Simulation summary

Formula; Symmetry; Theory; Result
triclinic C8H20S2Si2; #2; r2SCAN+rVV10; "unit cell volume 634.2 Å³; number of formula units Z 2"
triclinic ordered BeAl0.5Ga0.5SiAs3; #1; PBEsol; unit cell volume (12 atoms) 240.7 Å³
tetragonal TaW7 intermetallic; #123; BEEF-vdW; unit cell volume (Z = 1) 130.9 Å³
rhombohedral ordered Cd0.75Mg0.25S0.5Te0.5; #160; HSE06; cell volume (hexagonal axes, 24 atoms) 711.5 Å³
Hf2TaSi2; P4/mbm; r²SCAN; unit-cell volume (10 atoms) 171.0 Å³
triclinic RhVOF4; #2; r2SCAN+U; "conventional cell volume 91.56 Å³; number of atoms in the cell 7"
orthorhombic InAl2SbAs2; #44; MACE-MPA-0+D3(BJ) (machine-learned potential); "unit cell volume 315.6 Å³; number of formula units Z 2"
tetragonal KLiSiF6; #131; r²SCAN; "unit-cell volume 223.0 Å³; number of atoms in the cell 18; volume per atom 12.39 Å³"
ZrGeO4; I41/amd; LDA; "unit cell volume 276.8 Å³; number of formula units Z 4; volume per atom 11.53 Å³"
hexagonal SnSSe; #186; LDA; "cell volume 131.7 Å³; number of atoms in the cell 6"
tetragonal Bi2Sr2MgCu2O8; #139; PBE+D3(BJ); cell volume (Z = 2) 415.2 Å³
monoclinic Ti8V4PdAu3 intermetallic; #8; PET-OMAD-S (machine-learned potential); unit cell volume (32 atoms) 483.7 Å³
A15 vanadium-gallium; -; PBEsol; "cell volume V 106.5 Å³; number of formula units Z 2; volume per atom 13.32 Å³"
Mg3RuPd2Sn3; P-62m; r²SCAN; "cell volume V 167.0 Å³; number of atoms in the cell 9; volume per atom 18.56 Å³"
L12 AgPt3; #221; PBE; unit cell volume (Z = 1) 63.84 Å³
triclinic KZr5Te10 (potassium zirconium telluride); #2; r2SCAN+rVV10; volume of the conventional unit cell (Z = 1) 590.1 Å³
orthorhombic MgCuSiO4; #74; PBEsol; "unit cell volume 269.2 Å³; number of atoms in the cell 28"
orthorhombic Ca3In2O6 (calcium indium oxide); #26; HSEsol; unit cell volume (44 atoms) 567.2 Å³
tetragonal ordered Mg0.5Cd0.5S; #141; PET-OMAD-S (machine-learned potential); "unit-cell volume (16 atoms) 298.4 Å³; volume per atom 18.65 Å³"
tetragonal V2NbTa2C5 (vanadium niobium tantalum carbide); #139; r2SCAN+SOC; unit cell volume (20 atoms) 207.8 Å³
tetragonal LuSnO (lutetium tin oxide); #129; BLYP; "cell volume V 123.8 Å³; number of atoms in the cell 6"
trigonal W2V4C5Si; #156; r2SCAN+SOC; "unit cell volume 123.9 Å³; number of atoms in the cell 12"
orthorhombic GaBAsSb; #25; PBEsol; "volume of the conventional unit cell 81.17 Å³; number of formula units Z 1; volume per atom 20.29 Å³"
trigonal ordered Cd0.25Hg0.75S; #156; Stillinger-Weber (force field); cell volume V (8 atoms) 200.4 Å³